Computed values

According to r²SCAN+D3, SiH4 (C2/c, no. 15) has a density of 0.86 g/cm³ and a formation energy with respect to competing phases of 2 meV atom⁻¹.
In the lab, IrSbS (P213) shows a density of 10.5 g/cm³ (tolovkite). At the r2SCAN level, tolovkite (IrSbS) shows a density of 10.26 g/cm³ and an atomisation energy per atom of 4.80 eV atom⁻¹.
At the r2SCAN level, Ca2Ir2Ge (C2/c) shows a density of 8.60 g/cm³, an atomisation energy per atom of 5.17 eV atom⁻¹ and a Fermi-level density of states of 0.18 per eV per atom.
At the PBEsol level, Zr4P3Te (P-6m2, no. 187) shows a density of 6.26 g/cm³ and a Fermi-level density of states of 0.35 per eV per atom.
When ZrSiO4 (I41/amd) is measured, the density is 4.65 g/cm³ (zircon, specific gravity). According to r2SCAN, zircon (ZrSiO4) has a density of 4.63 g/cm³, a formation energy with respect to competing phases of -40 meV atom⁻¹ and an atomisation energy per atom of 7.04 eV atom⁻¹.
According to r2SCAN, Li8CeO6 (lithium cerium oxide) (R-3, no. 148) has a density of 3.35 g/cm³, a formation energy with respect to competing phases of 16 meV atom⁻¹ and an atomisation energy per atom of 4.56 eV atom⁻¹.
According to r2SCAN, RaBaN2H2 (I4_1md, no. 109) has a density of 5.94 g/cm³, a formation energy with respect to competing phases of 3 meV atom⁻¹ and an atomisation energy per atom of 3.63 eV atom⁻¹.
Experiment gives NaReO4 (I41/a) a density of 5.39 g/cm³. At the PBE level, NaReO4 (sodium rhenium oxide) (F-43m, no. 216) shows a density of 2.24 g/cm³ and an atomisation energy per atom of 5.44 eV atom⁻¹.
At the r²SCAN+U level, NaYFe2O6 (sodium yttrium iron oxide) (P2_1/m, no. 11) shows a density of 5.02 g/cm³, a formation energy with respect to competing phases of 48 meV atom⁻¹ and a Fermi-level density of states of 0.09 per eV per atom.
According to r2SCAN, ScAuGe (scandium gold germanide) (P6_3mc, no. 186) has a density of 9.33 g/cm³, a formation energy with respect to competing phases of -51 meV atom⁻¹, an atomisation energy per atom of 4.56 eV atom⁻¹ and a Fermi-level density of states of 0.14 per eV per atom.
According to r2SCAN, Sr2MnTaO6 (I4/m) has a density of 6.75 g/cm³, a formation energy with respect to competing phases of -30 meV atom⁻¹ and an atomisation energy per atom of 6.23 eV atom⁻¹.
At the optB86b-vdW level, Pt3Te2Se4 (C2/m, no. 12) shows a density of 9.68 g/cm³, a formation energy with respect to competing phases of 13 meV atom⁻¹ and a Fermi-level density of states of 0.38 per eV per atom.
Experiment gives ZnSe (F-43m) a density of 5.265 g/cm³ and a = 5.67 Å (cubic). According to PBEsol, zincblende ZnSe has a density of 5.348 g/cm³, an avg. NN distance r_NN of 2.442 Å, a cell parameter a of 5.639 Å and an avg. NN distance at the Se site (4 neighbors) of 2.442 Å.
According to r2SCAN, SrMnO3 (strontium manganese oxide) (Pm-3m, no. 221) has a density of 5.81 g/cm³, a formation energy with respect to competing phases of 38 meV atom⁻¹ and an atomisation energy per atom of 5.30 eV atom⁻¹.
At the r2SCAN level, Ra2Rh5B4 (radium rhodium boride) (Fmmm, no. 69) shows a density of 9.79 g/cm³, a formation energy with respect to competing phases of 43 meV atom⁻¹, an atomisation energy per atom of 5.40 eV atom⁻¹ and a Fermi-level density of states of 0.44 per eV per atom.
According to r²SCAN+D4, (PHCl2)(PF3) (P1, no. 1) has a density of 1.94 g/cm³ and a formation energy with respect to competing phases of 69 meV atom⁻¹.
At the r²SCAN+D4 level, BiBr2Cl (C2/m, no. 12) shows a density of 4.78 g/cm³ and a formation energy with respect to competing phases of 6 meV atom⁻¹.
According to r2SCAN, Pd5PtSn3 (P63/mcm) has a density of 11.93 g/cm³, a formation energy with respect to competing phases of 66 meV atom⁻¹, an atomisation energy per atom of 4.46 eV atom⁻¹ and a Fermi-level density of states of 0.37 per eV per atom.
According to r2SCAN, WNiP (tungsten nickel phosphide) (P-62m, no. 189) has a density of 12.45 g/cm³, an atomisation energy per atom of 5.69 eV atom⁻¹ and a Fermi-level density of states of 0.80 per eV per atom.
According to r2SCAN, the Au-Tl-In compound Au3TlIn8 (Pm-3m, no. 221) has a density of 9.38 g/cm³, an atomisation energy per atom of 2.82 eV atom⁻¹ and a Fermi-level density of states of 0.33 per eV per atom.
Experiment gives CsGeCl3 (hexagonal) a density of 3.15 g/cm³ (298 K). According to r²SCAN+rVV10, rhombohedral CsGeCl3 (R3m) has a density of 3.37 g/cm³, a formation energy with respect to competing phases of -16 meV atom⁻¹ and an atomisation energy per atom of 3.35 eV atom⁻¹.
At the r²SCAN+rVV10 level, Fe2(OH)3Cl (Pm) shows a density of 3.39 g/cm³, a formation energy with respect to competing phases of 69 meV atom⁻¹ and an atomisation energy per atom of 4.13 eV atom⁻¹.
At the r2SCAN level, Ti2Ir2AlB2 (titanium iridium aluminum boride) (Cmmm, no. 65) shows a density of 10.70 g/cm³, an atomisation energy per atom of 6.70 eV atom⁻¹ and a Fermi-level density of states of 0.29 per eV per atom.
According to r2SCAN, NaLi2NbO4 (sodium lithium niobium oxide) (Pmn2_1, no. 31) has a density of 3.23 g/cm³, a formation energy with respect to competing phases of 33 meV atom⁻¹ and an atomisation energy per atom of 5.28 eV atom⁻¹.
At the r²SCAN+rVV10 level, Ti2O3(OH)2·2H2O (P2_1/m, no. 11) shows a density of 2.80 g/cm³ and an atomisation energy per atom of 4.88 eV atom⁻¹.
At the rev-vdW-DF2 level, Dy2O2IBr (P4mm) shows a density of 7.14 g/cm³ and a formation energy with respect to competing phases of 4 meV atom⁻¹.
According to r2SCAN, the Pd-Pb compound PdPb2 (I4/mcm, no. 140) has a density of 12.15 g/cm³, a formation energy with respect to competing phases of 0 meV atom⁻¹, an atomisation energy per atom of 3.45 eV atom⁻¹ and a Fermi-level density of states of 0.53 per eV per atom.
According to r²SCAN+rVV10, NaBN (Pma2) has a density of 1.30 g/cm³, an atomisation energy per atom of 4.94 eV atom⁻¹ and a Fermi-level density of states of 0.154 per eV per atom.
According to r²SCAN+rVV10, Ag3TaTe4 (silver tantalum telluride) (P-43m, no. 215) has a density of 6.57 g/cm³, a formation energy with respect to competing phases of 0 meV atom⁻¹ and an atomisation energy per atom of 3.70 eV atom⁻¹.
At the r2SCAN level, ZrTaB2 (zirconium tantalum boride) (Amm2, no. 38) shows a density of 9.89 g/cm³, a formation energy with respect to competing phases of 51 meV atom⁻¹, an atomisation energy per atom of 7.30 eV atom⁻¹ and a Fermi-level density of states of 0.31 per eV per atom.
At the r²SCAN+rVV10 level, KLiBeF4 (potassium lithium beryllium fluoride) (P6_3, no. 173) shows a density of 2.37 g/cm³, a formation energy with respect to competing phases of 4 meV atom⁻¹ and an atomisation energy per atom of 4.78 eV atom⁻¹.
According to r²SCAN+rVV10, K3BaBiTe (potassium barium bismuth telluride) (P-6m2, no. 187) has a density of 4.25 g/cm³ and an atomisation energy per atom of 2.72 eV atom⁻¹.